Crystal  Symmetry  Method  Range-separation parameter [Å⁻¹]
TlNa3F6  P21/c, monoclinic  a fit to the RPA's screening (on r2SCAN's bands)  1.37